MgPt₆In (space group P4/mmm) was studied in r2SCAN, where its mean Bader charge (Mg) equals 1.66 e, its mean Bader charge (Pt) equals -0.47 e and its mean Bader charge (In) equals 1.14 e.